We ran r2SCAN+rVV10 shifted to the HSE06 gap on monoclinic GaSiSe₃ in C2/m and found that its calculated onset above band gap is 0.58 eV, its onset of direct absorption at 10 per μm is 3.03 eV, its direct absorption at 589 nm is 0.00 per μm and its efficiency of an ideal solar cell 0.5 μm thick by direct absorption is 7.3 %.
When Cr2S3 in R-3c is calculated with r2SCAN shifted to the HSE06 gap, the calculated onset above band gap is 0.33 eV, the onset of direct absorption at 10 per μm is 2.03 eV, the direct absorption at 589 nm is 19 per μm and the efficiency of an ideal solar cell 0.5 μm thick by direct absorption is 21.6 %.